Calculated properties

When stannite Cu2ZnSiTe4 (space group #121) is calculated with r²SCAN, the r2SCAN Boltzmann-transport lattice thermal conductivity κ_l along the best-conducting direction at 300 K is 9.28 W/m·K and the ratio of polycrystalline to single-crystal lattice thermal conductivity for 50 nm grains at 300 K in r2SCAN is 35.2 %.
Experimentally, ZnSnAs2 (I-42d) has a thermal conductivity of 15 W/(m K) (chalcopyrite, 300 K). We ran r²SCAN on chalcopyrite ZnSnAs2 (space group I-42d) (temperature: 300) and found that its r2SCAN Boltzmann-transport lattice thermal conductivity κ_l along the best-conducting direction at 300 K is 18.09 W/m·K, its mean κ_lat at 300 K with no phonon–isotope scattering (r2SCAN phonon BTE) is 17.79 W/m·K, its r2SCAN BTE 4ph share of heat-carrying phonon scattering at T = 300 K is 10.6 %, its cutoff MFP giving half of the total lattice thermal conductivity at 300 K by the BTE with the r2SCAN meta-GGA is 240.2 nm, its κ_L along a at 300 K (BTE, r2SCAN) is 16.99 W/m·K and its lattice thermal conductivity along the b axis at 300 K (BTE, r2SCAN) is 16.99 W/m·K.
When HfSe3 (hafnium triselenide) (space group #11) is calculated with r²SCAN+rVV10, the r2SCAN Boltzmann-transport lattice thermal conductivity κ_l along the best-conducting direction at 300 K is 8.01 W/m·K and the isotope effect P = κ_pure/κ_nat − 1 on the lattice thermal conductivity at 300 K in vdW-corrected r2SCAN is 1.26 %.
We ran r²SCAN on AlSbO4 (aluminum antimonate) (space group #65) (temperature: 300) and found that its r2SCAN Boltzmann-transport lattice thermal conductivity κ_l along the best-conducting direction at 300 K is 58.74 W/m·K, its mean κ_lat at 300 K with no phonon–isotope scattering (r2SCAN phonon BTE) is 45.42 W/m·K, its r2SCAN BTE 4ph share of heat-carrying phonon scattering at T = 300 K is 2.4 %, its cutoff MFP giving half of the total lattice thermal conductivity at 300 K by the BTE with the r2SCAN meta-GGA is 72.7 nm, its κ_L along a at 300 K (BTE, r2SCAN) is 47.59 W/m·K and its lattice thermal conductivity along the b axis at 300 K (BTE, r2SCAN) is 28.49 W/m·K.
When HfSnO4 (space group #113) (temperature: 300) is calculated with r²SCAN, the r2SCAN Boltzmann-transport lattice thermal conductivity κ_l along the best-conducting direction at 300 K is 25.54 W/m·K, the mean κ_lat at 300 K with no phonon–isotope scattering (r2SCAN phonon BTE) is 21.35 W/m·K, the r2SCAN BTE 4ph share of heat-carrying phonon scattering at T = 300 K is 3.9 %, the cutoff MFP giving half of the total lattice thermal conductivity at 300 K by the BTE with the r2SCAN meta-GGA is 78.1 nm, the κ_L along a at 300 K (BTE, r2SCAN) is 18.75 W/m·K and the lattice thermal conductivity along the b axis at 300 K (BTE, r2SCAN) is 18.75 W/m·K.